Ti2Si (space group I4/mcm) / PBEsol+DMFT / electronic specific-heat coefficient γ: 4.077 mJ/(mol K²)
TaNiCu4 (space group F-43m) / PBEsol+DMFT / electronic specific-heat coefficient γ: 11.922 mJ/(mol K²)
RuPt(11-20) surface (space group P-6m2), 4.1 Å thin film / PBEsol+DMFT / electronic specific-heat coefficient γ: 14.352 mJ/(mol K²)
CrRhNi2 (space group F222), -2.4% biaxial strain in the (001) plane / PBEsol+DMFT / electronic specific-heat coefficient γ: 31.136 mJ/(mol K²)
Zr3FeAl3Si2(10-10) surface (space group P-62m), 17.1 Å thin film / PBEsol+DMFT / electronic specific-heat coefficient γ: 14.508 mJ/(mol K²)
LuTiAl6 (space group P-6m2) / PBEsol+DMFT / electronic specific-heat coefficient γ: 12.064 mJ/(mol K²)
NbCo2Si (space group Fm-3m) / PBEsol+DMFT / electronic specific-heat coefficient γ: 26.552 mJ/(mol K²)
Co3PtSi4 (space group R3) / PBEsol+DMFT / electronic specific-heat coefficient γ: 10.904 mJ/(mol K²)
Co2TiSi2 (space group I4/mmm), on the lattice of Co2HfSi2 / PBEsol+DMFT / electronic specific-heat coefficient γ: 8.990 mJ/(mol K²)
VCo2Ga (space group Fm-3m) / PBEsol+DMFT / electronic specific-heat coefficient γ: 36.992 mJ/(mol K²)
TaOsFeZn (space group Imm2) / PBEsol+DMFT / electronic specific-heat coefficient γ: 18.728 mJ/(mol K²)
BaZrPd2Sb2 (space group P-3m1), ε_biax = +3% in the (0001) plane, all other strains zero / PBEsol+DMFT / electronic specific-heat coefficient γ: 4.764 mJ/(mol K²)
NbAl3 (space group Pm-3m) / PBEsol+DMFT / electronic specific-heat coefficient γ: 5.552 mJ/(mol K²)
VPd2Pt (space group P4/mmm) / PBEsol+DMFT / electronic specific-heat coefficient γ: 50.28 mJ/(mol K²)
PdSeI2 (space group P21/m) / PBEsol+DMFT / electronic specific-heat coefficient γ: 1.244 mJ/(mol K²)
TaRh5 (space group Cmmm), -0.5% biaxial strain in the (010) plane / PBEsol+DMFT / electronic specific-heat coefficient γ: 12.432 mJ/(mol K²)